Simulation summary

IrV(BO$_{3}$)$_{2}$ (R$\bar{3}$, #148), temperature: 300, grain: 50
functional: Boltzmann equation in the hybrid HSE06
remark: without scattering by spins
HSE06-BTE ⟨κ$_{l}$⟩ at room temperature: 41.22 W/mK
LTC in the most thermally resistive direction at room temperature from the phonon Boltzmann equation at the HSE06 level: 29.92 W/mK
lattice thermal conductivity anisotropy ratio κ$_{max}$/κ$_{min}$ at room temperature (BTE, HSE06): 1.57
isotropically averaged κ$_{ph}$ for 50 nm grains at room temperature at the HSE06 level: 13.2 W/mK

alpha-BiB3O6 (C2), temperature: 300
functional: Boltzmann equation in the hybrid HSE06
HSE06-BTE ⟨κ$_{l}$⟩ at room temperature: 4.09 W/mK
LTC in the most thermally resistive direction at room temperature from the phonon Boltzmann equation at the HSE06 level: 1.55 W/mK
lattice thermal conductivity anisotropy ratio κ$_{max}$/κ$_{min}$ at room temperature (BTE, HSE06): 4.74
average phonon linewidth as a percentage of frequency at room temperature from a BTE calculation at the HSE06 level: 5.27 %
coherence fraction κ$_{C}$/κ$_{L}$ at room temperature (HSE06, BTE): 6.93 %